First-principles data

At the PBEsol level, orthorhombic SiTeO₄ in Cmmm shows a volume of the unit cell of 131.4 Å³, a number of atoms in the cell of 12 and a volume per atom of 10.95 Å³. At the PBE level, cubic Laves phase ZrMn₂ shows a cell volume of 345.5 Å³ and a number of formula units Z of 8. According to PET-MAD-S 1.6 (machine-learned potential), orthorhombic TaNb₃N₄ in Pmm2 has a unit cell volume of 87.06 Å³ and a number of formula units Z of 1. At the PBE+D3(BJ) level, monoclinic lithium tetrachlorogallate in C2/m shows a unit cell volume of 252.1 Å³ and a number of atoms in the cell of 12. At the optB86b-vdW level, trigonal NbW₂MoSe₈ in P3m1 shows a cell volume V of 250.9 Å³ and a number of atoms in the cell of 12. At the PBEsol level, hexagonal NbIr₆Ge₆ in P6/mmm shows a unit cell volume of 200.6 Å³, a number of atoms in the cell of 13 and a volume per atom of 15.43 Å³. According to vdW-DF-cx, Ti3Cu in Pm-3n has a conventional cell volume of 120.8 Å³, a number of formula units Z of 2 and a volume per atom of 15.10 Å³. According to r2SCAN, rhombohedral In₅N₂As₂Sb in R3m has a volume of the unit cell (hexagonal axes, Z = 3) of 721.9 Å³.